Simulation summary

r2SCAN meta-GGA gives AlCuOSe [P4/nmm] a unit cell volume of 108.5 Å³ and a number of formula units Z of 2. r2SCAN meta-GGA gives magnesium vanadium sulfide (MgV2S6) [C2/m] a volume of the conventional unit cell of 415.1 Å³ and a number of atoms in the cell of 18. GGA-PBEsol predicts that NpPd3 [Pm-3m] has a unit cell volume (Z = 1) of 67.72 Å³. PET-OMat-S+D3(BJ) (machine-learned potential) predicts that vacancy-ordered double perovskite rubidium hexabromopalladate [Fm-3m] has a volume of the conventional unit cell (Z = 4) of 1112 Å³. r2SCAN meta-GGA gives the Zr-Zn-Al compound Zr2Zn3Al [Pmm2] a volume of the conventional unit cell (6 atoms) of 103.3 Å³. r2SCAN meta-GGA gives Ca2NiAs [Cmcm] a volume of the unit cell (Z = 4) of 336.8 Å³ and a volume per atom of 21.05 Å³. PET-OMat-S (machine-learned potential) gives BaFMnP [P4/nmm] a conventional cell volume (8 atoms) of 183.3 Å³. r2SCAN meta-GGA predicts that the Mg-Pd-Ag compound MgPd2Ag [I4/mmm] has a conventional cell volume (Z = 4) of 252.8 Å³. GGA-PBEsol gives Co2CuAl3 [P4/mmm] a unit cell volume (6 atoms) of 70.62 Å³. PET-OMat-S (machine-learned potential) predicts that OPb6Te5 [C2/m] has a unit-cell volume of 808.2 Å³ and a number of atoms in the cell of 24. PET-OMat-S (machine-learned potential) predicts that Cd2SSe [P-4m2] has a volume of the conventional unit cell of 111.9 Å³ and a number of atoms in the cell of 4. MACE-MPA-0 (machine-learned potential) predicts that BaLaCuS4 [I4mm] has a cell volume of 319.9 Å³ and a number of formula units Z of 2. PET-MAD-S 1.6 (machine-learned potential) gives chalcopyrite zinc silicon nitride a unit-cell volume (16 atoms) of 163.6 Å³ and a volume per atom of 10.23 Å³. r2SCAN+rVV10 gives potassium cerium copper chloride (K3CeCu2Cl9) [C2/m] a unit cell volume (Z = 2) of 780.9 Å³. GGA-PBEsol predicts that the Ti-Fe-Zn compound TiFe4Zn [F-43m] (remark: doubtful) has a unit cell volume (24 atoms) of 285.7 Å³. r2SCAN meta-GGA predicts that rock-salt hafnium nitride has a unit cell volume (Z = 4) of 92.24 Å³ and a volume per atom of 11.53 Å³.